{"compound": "WMoRh2", "space_group": "Pmm2", "method": "rSCAN", "remark": "doubtful", "mean Fermi speed [10⁵ m/s]": 5.180}
{"compound": "alpha-Ta2C", "space_group": "P-3m1", "method": "GGA-PBEsol", "remark": "doubtful", "mean Fermi speed [10⁵ m/s]": 4.061}
{"compound": "NiMo", "space_group": "Pmma", "system": "with the lattice vectors of MoRh", "method": "LDA", "remark": "doubtful", "mean Fermi speed [10⁵ m/s]": 2.893}
{"compound": "HfSi", "space_group": "Cmcm", "method": "r²SCAN", "remark": "doubtful", "mean Fermi speed [10⁵ m/s]": 5.477}
{"compound": "IrSc2Mg", "space_group": "P4/mmm", "method": "rev-vdW-DF2", "remark": "doubtful", "mean Fermi speed [10⁵ m/s]": 3.816}
{"compound": "Y2RuZn", "space_group": "P4/mmm", "method": "HSE06", "remark": "doubtful", "mean Fermi speed [10⁵ m/s]": 5.316}
{"compound": "InAuNiPd", "space_group": "Pmmm", "method": "HSE03", "remark": "doubtful", "mean Fermi speed [10⁵ m/s]": 6.276}